Calculated properties

Co2FeSi (space group Pm-3m) by GGA-PBEsol → volume of the unit cell 169.7 Å³, number of atoms in the cell 16, volume per atom 10.61 Å³